Calculated properties

Ge4Si3Sn (I-42m) by r²SCAN+rVV10 -> volume of the unit cell 363.5 Å³, number of formula units Z 2
V5W4Cr (P4/mmm) by DFT (PBEsol) -> volume of the unit cell (Z = 1) 137.5 Å³
Ag2Cl6HgK2 (C2/m) by r²SCAN+rVV10 -> volume of the unit cell 577.7 Å³, number of formula units Z 2, volume per atom 26.26 Å³
AlIr2W (Fm-3m) by DFT (PBE) -> volume of the unit cell 240.4 Å³, number of formula units Z 4
In2Te (C2/m) by MACE-MPA-0 (machine-learned potential) -> volume of the unit cell (12 atoms) 384.2 Å³
AgNiPd2 (P4/mmm) by DFT (r2SCAN) -> volume of the unit cell (4 atoms) 58.48 Å³, volume per atom 14.62 Å³
Co16Ge7MgO32 (Cm) by hybrid DFT (HSE06) -> volume of the unit cell 1158 Å³, number of atoms in the cell 112
O20Sn7Ti3 (Cmmm) by r²SCAN+rVV10 -> volume of the unit cell 690.6 Å³, number of formula units Z 2
HgTi (P4/nmm) by PET-MAD-S 1.6 (machine-learned potential) -> volume of the unit cell 75.48 Å³, number of atoms in the cell 4
ordered Na0.75Li0.25BC (P-6m2) by DFT (PBEsol) -> volume of the unit cell 108.9 Å³, number of atoms in the cell 12
HKO6P2 (R32) by MACE-MPA-0 (machine-learned potential) -> volume of the unit cell (hexagonal axes, 30 atoms) 248.8 Å³, volume per atom 8.294 Å³
Cs2(ClO4)2·H2O (P1) by r²SCAN+rVV10 -> volume of the unit cell (15 atoms) 243.0 Å³
InAlSb2 (Pmn21) by DFT (PBEsol) -> volume of the unit cell 254.2 Å³, number of formula units Z 2, volume per atom 31.78 Å³
Ni5AsTe2 (I4/mmm) by r²SCAN+rVV10 -> volume of the unit cell 258.1 Å³, number of atoms in the cell 16, volume per atom 16.13 Å³
GdRu2 (Fd-3m) by MACE-MPA-0 (machine-learned potential) (remark: not the ground state) -> volume of the unit cell (24 atoms) 435.5 Å³
Ac2O3 (Ia-3) by r²SCAN+rVV10 -> volume of the unit cell 1635 Å³, number of atoms in the cell 80, volume per atom 20.44 Å³
ordered Ba0.25Sr0.75TiO3 (I4mm) by DFT (r2SCAN) -> volume of the unit cell 487.6 Å³, number of atoms in the cell 40
CaCuNiTe3 (P4/nmm) by DFT (r2SCAN) -> volume of the unit cell (12 atoms) 334.1 Å³, volume per atom 27.84 Å³
beta1-AlCu3 (Fm-3m) by DFT (r2SCAN) -> volume of the unit cell 193.3 Å³, number of atoms in the cell 16, volume per atom 12.08 Å³
CoCu2SiTe4 (I-42m) by PET-OMat-S (machine-learned potential) (remark: not the ground state) -> volume of the unit cell 420.9 Å³, number of atoms in the cell 16
ordered GeS0.25Se0.75 (Pm) by DFT-LDA -> volume of the unit cell 169.1 Å³, number of atoms in the cell 8
InPdYZn (F-43m) by DFT (r2SCAN) -> volume of the unit cell (Z = 4) 309.8 Å³, volume per atom 19.36 Å³
Ge15NbO48Sr16 (Fm-3m) by hybrid DFT (HSE06) -> volume of the unit cell 3578 Å³, number of formula units Z 4
Ge2Ni2PtRu (P4mm) by DFT (PBEsol) -> volume of the unit cell 78.58 Å³, number of atoms in the cell 6, volume per atom 13.10 Å³
C12H12NO2P (P21) by r²SCAN+rVV10 -> volume of the unit cell 542.6 Å³, number of atoms in the cell 56, volume per atom 9.690 Å³
BiLi2S4Sc (C2/m) by DFT (PBEsol) -> volume of the unit cell (16 atoms) 306.1 Å³
Cu2Te4TiZn (I-42m) by HSE06+D3 -> volume of the unit cell 421.6 Å³, number of atoms in the cell 16, volume per atom 26.35 Å³
AlGaIn2Se4 (P1) by BEEF-vdW -> volume of the unit cell 243.3 Å³, number of formula units Z 1, volume per atom 30.41 Å³
ordered MgHf0.5Ti0.5O3 (R3) by SevenNet-0 (machine-learned potential) -> volume of the unit cell (hexagonal axes, 30 atoms) 332.1 Å³
V4NiPd2 (Cmmm) by hybrid DFT (HSE06) -> volume of the unit cell 188.3 Å³, number of formula units Z 2
FeNiPt2 (P-6m2) by EAM (force field) -> volume of the unit cell (Z = 1) 49.88 Å³
Be2N2Sr (I4/mcm) by LAK -> volume of the unit cell (20 atoms) 241.4 Å³